| Compound | Space group | Method | Remark | ΔE‡_diss from H2S(g) (r²SCAN) [eV] |
|---|---|---|---|---|
| La2Pd4GaGe3(103) slab | P4mm | r2SCAN | on the second side of (103), with the saddle 0.51 eV below the gas | 0.00 |